Simulation summary

Rb₂ZrCl₆ (space group R3̄); PET-OMat-S (machine-learned potential); conventional cell volume (hexagonal axes, 27 atoms): 857.2 Å³
La₂Sc₂Sb₂P (space group I4/mmm); DFT (PBEsol); unit cell volume (Z = 2): 375.9 Å³
CsPb₂₆Se₂₆F (space group Fm3̄m); DFT (r2SCAN); cell volume: 6381 Å³; number of atoms in the cell: 216
PdAu (space group Fd3̄m); EAM (force field); volume of the conventional unit cell: 507.0 Å³; number of formula units Z: 16